First-principles data

Crystal  Space group  System  Functional  Thermoelectric power at 300 K and a carrier density of 1e+18 cm⁻³ [μV/K]  Thermoelectric power at 300 K and a carrier density of 1e+19 cm⁻³ [μV/K]  Thermoelectric power at 300 K and a carrier density of 1e+20 cm⁻³ [μV/K]  Thermoelectric power at 300 K and a carrier density of 1e+21 cm⁻³ [μV/K]
αII-VO5P  -  mobile electrons  HSE06 + spin-orbit coupling  -696  -498  -302  -126
Zr6O11  Pmm2  mobile electrons  HSE06 + spin-orbit coupling  -590  -392  -199  -41